Formula; Symmetry; Functional; Position of the reflectivity dip [nm]; Reflectivity at the dip [%]
Sn₂AgCuCa; I-4m2; r²SCAN; 720; 39
Ta4CuP; P4/mcc; r²SCAN; 670; 54
Zn₅Hf; P-62m; r²SCAN; 410; 47
RuNiBaAs₂; I-4m2; r²SCAN; 520; 35
spinel Ni₃O₄; -; r2SCAN+U; 400; 12
Au₃Ba₂P; Pmm2; r²SCAN; 620; 34
Sr2PdAu; P21/m; r²SCAN; 490; 43
Au₄Mg₃Ca; P4/mmm; r²SCAN; 670; 80
Ca2Ni3AlSi4; P-4m2; r²SCAN; 480; 35
B2 AlDy; -; r²SCAN; 450; 58
InCo₃N; Pm-3m; r²SCAN; 400; 37
Cu2SnS3; Cmc21; r²SCAN; 480; 24